DFT results

PdFeW2 (P-1)
functional: r²SCAN
cell volume V: 1187 Å³
number of formula units Z: 20
volume per atom: 14.84 Å³

Mo3Li5O8 (R3m)
functional: r²SCAN
cell volume V (hexagonal axes): 429.6 Å³
number of formula units Z: 3
volume per atom: 8.950 Å³

La6CoBr10 (P-1)
functional: r2SCAN+rVV10
cell volume V (17 atoms): 549.4 Å³

ordered InSe0.75S0.25 (Pm-3m)
functional: GGA-PBEsol
cell volume V: 191.4 Å³
number of atoms in the cell: 8
volume per atom: 23.93 Å³

Cr5AlS8 (F-43m)
functional: r²SCAN
cell volume V (Z = 4): 1017 Å³
volume per atom: 18.16 Å³

Ta2BaKO6 (Fm-3m)
functional: r2SCAN+rVV10
cell volume V (40 atoms): 524.4 Å³
volume per atom: 13.11 Å³

Nd2CaPo4 (P2/m)
functional: r2SCAN+rVV10
cell volume V (Z = 1): 267.9 Å³

InGaAsSb (R3m)
functional: MACE-MPA-0 (machine-learned potential)
cell volume V (hexagonal axes): 362.1 Å³
number of formula units Z: 3
volume per atom: 30.18 Å³

KEuPd5Zn5 (Cmm2)
functional: revPBE+U
cell volume V: 465.1 Å³
number of formula units Z: 2
volume per atom: 19.38 Å³

Al3Ag2Ba (P6/mmm)
functional: r²SCAN
cell volume V (Z = 1): 128.9 Å³
volume per atom: 21.48 Å³

AlTa (P4/nmm)
functional: BLYP
cell volume V (4 atoms): 72.40 Å³

Co2CaSi2 (I4/mmm)
functional: GGA-PBEsol
cell volume V (Z = 2): 145.1 Å³

KHg2Cl5 (Immm)
functional: r²SCAN
cell volume V (16 atoms): 410.6 Å³
volume per atom: 25.66 Å³

KNaAg2Se2 (P-3m1)
functional: PBEsol+D3
cell volume V: 137.5 Å³
number of formula units Z: 1

Pd3CoHf2Ge3 (Amm2)
functional: SevenNet-l3i5 (machine-learned potential)
remark: doubtful: it relaxed to a cell whose proportions differ from the given one's by over 8%
cell volume V (Z = 2): 292.3 Å³

BiTaO4 (Pnna)
functional: PBE+D3
cell volume V (24 atoms): 335.0 Å³
volume per atom: 13.96 Å³

Sn3Zr4ZnTe4 (P-42m)
functional: r²SCAN
cell volume V (12 atoms): 284.8 Å³
volume per atom: 23.73 Å³

RaLi4N2 (I41/amd)
functional: r²SCAN
cell volume V (Z = 4): 432.6 Å³
volume per atom: 15.45 Å³

FeCo5Pt6 (Cmmm)
functional: MACE-MPA-0 (machine-learned potential)
cell volume V (24 atoms): 327.0 Å³

Nb2HfP (Cmcm)
functional: GGA-PBEsol
cell volume V: 271.2 Å³
number of formula units Z: 4

AlAu2 (Pnma)
functional: HSE06
cell volume V: 197.7 Å³
number of atoms in the cell: 12

wurtzite AlN (P63mc)
functional: GGA-PBE
cell volume V (Z = 2): 42.58 Å³

Y2CuPt (Fm-3m)
functional: GGA-PBEsol
cell volume V: 325.0 Å³
number of formula units Z: 4
volume per atom: 20.31 Å³

InTa3 (Pm-3n)
functional: r2SCAN+rVV10
cell volume V (8 atoms): 147.3 Å³

PdLu (Cmcm)
functional: r²SCAN
cell volume V: 166.8 Å³
number of atoms in the cell: 8

CdPb3SeTe3 (Pmmm)
functional: MACE-MPA-0 (machine-learned potential)
cell volume V (Z = 1): 259.3 Å³

Pt2Ti (P6422)
functional: GGA-PBE
cell volume V (Z = 3): 141.8 Å³

Sn2Zr7C6 (P-3m1)
functional: r²SCAN
cell volume V (Z = 1): 228.2 Å³

CaLi2SiS4 (I-42m)
functional: r2SCAN+rVV10
cell volume V: 305.1 Å³
number of formula units Z: 2

Pd2CsH4 (P4/mmm)
functional: r²SCAN
cell volume V (Z = 1): 126.5 Å³

Hf3SSe5 (R3)
functional: rev-vdW-DF2
cell volume V (hexagonal axes): 658.9 Å³
number of atoms in the cell: 27

IrBa2H5 (P4/nmm)
functional: r²SCAN
cell volume V (Z = 2): 262.1 Å³